Computed values

r²SCAN+rVV10 shifted to the HSE06 gap run on Cs₂LuScS₄ [P3̄m1, no. 164] finished: direct-transition absorption onset at α = 1 × 10⁴ cm⁻¹ = 3.76 eV, computed absorption onset energy minus bandgap = 0.96 eV, direct-transition absorption onset at α = 10 × 10⁴ cm⁻¹ = 3.82 eV, linear absorption coefficient (direct transitions, 589 nm) = 0.00 per μm, η_max of an ideal 0.5 μm thick solar cell (direct transitions only) = 0.3 %
r2SCAN run on CrCo₅Ir₆ [Immm, no. 71] finished: main component Vzz of the EFG tensor at Cr = -1.72 ×10²¹ V/m², EFG asymmetry parameter η at the Cr site = 0.28, size of the Cr NMR quadrupolar coupling CQ = 6.25 MHz, highest nuclear quadrupole resonance frequency of chromium = 3.16 MHz
HSE06 + SOC run on CaAu2F12 [P-4m2], electrons finished: (S²σ/τ)_max at room temperature = 7.3 ×10¹⁰ W/(m K² s), (S²σ/τ)_max at T = 600 K = 16 ×10¹⁰ W/(m K² s), (S²σ/τ)_max at T = 900 K = 19 ×10¹⁰ W/(m K² s)
r²SCAN+rVV10 run on TlAgCdTe₃ [Cm, no. 8] finished: formation energy = -0.2 eV per atom
r2SCAN run on Ca₂PtSi₂ [C2/m, no. 12] finished: plasma energy = 3.22 eV, rms band velocity at the Fermi level = 4.60 ×10⁵ m/s, product of electrical resistivity ρ and carrier mean free path λ = 23.7 ×10⁻¹⁶ Ω m², ħω_p,min = 1.87 eV, max. plasma freq. = 4.00 eV, electrical resistivity times electron mean free path (ρ·λ) for transport along the best axis = 16.3 ×10⁻¹⁶ Ω m²
r²SCAN+rVV10 run on Ba₄AuSe₃ [Pm3̄m, no. 221] finished: R at λ = 450 nm = 23 %, R at λ = 550 nm = 18 %, R at λ = 633 nm = 16 %, R at λ = 650 nm = 16 %
r2SCAN run on Ba₂Ag₃AuGa₄ [P4̄m2, no. 115] finished: main component Vzz of the EFG tensor at Ba = 0.59 ×10²¹ V/m², size of the Ba NMR quadrupolar coupling CQ = 3.39 MHz, highest nuclear quadrupole resonance frequency of barium = 1.69 MHz
r²SCAN+rVV10 run on ordered VSe₀.₅S₁.₅ [C2/m, no. 12] finished: spin polarisation of the current = -66 %
r2SCAN run on Ca2Ru2Ga3 [C2/m] finished: small-sphere absorption in water over the 400–700 nm range = 20 μm²/μm³, small-sphere absorption in water over the 700–1350 nm range = 6.1 μm²/μm³
r²SCAN+U+rVV10 run on CrPaCl₆ [C2/m, no. 12] finished: in-plane conduction-band effective mass = 2.1 m_e, electron DOS effective mass = 5.9 m_e, conduction band effective density of states Nc at room temperature = 3.6e+20 per cm³, gap to the next-higher conduction band in the same spin channel = 0.47 eV, spin splitting between the conduction band edges = 0.85 eV, hole density-of-states effective mass = 21 m_e
DD-RSH-CAM run on K2NiF4-type calcium orthogermanate [I4/mmm, no. 139], interstitial Ge (Geᵢ) finished: (2+/4+) transition level above the valence band = 3.68 eV, (2+/4+) transition level below the conduction band = 2.96 eV, (0/2+) transition level above the valence band = 4.22 eV, (0/2+) transition level below the conduction band = 2.43 eV, (1-/0) acceptor level above the valence band = 4.63 eV, (1-/0) acceptor level below the conduction band = 2.01 eV
r2SCAN run on Ir₂SnPb₇ [Cm, no. 8] finished: atomic volume = 26 Å³ per atom
r2SCAN run on AgPdF₄ [C2/m, no. 12], at 300 K finished: a-axis κph within one 100 nm crystallite = 1.1 W/(m K), lattice thermal conductivity along the b axis within a single 100 nm grain = 1.8 W/(m K), lattice thermal conductivity κL of an individual 100 nm crystallite along the c axis = 2.9 W/(m K)
r2SCAN run on Ni₇PtSi₈ [P1̄, no. 2], (1̄11) surface plane, 2 Si termination above 2 Ni and Ni₂Si₂ finished: mean tensile surface stress (τ11 + τ22)/2 = 1.9 N/m
PBEsol run on CaCoNiGe₂ [I4̄m2, no. 119] finished: atomic volume = 16 Å³ per atom
r²SCAN+U run on YbV₄O₈ [P2₁/c, no. 14] finished: magnetization = 0.50 T, spin polarization ratio at the Fermi level = 100 %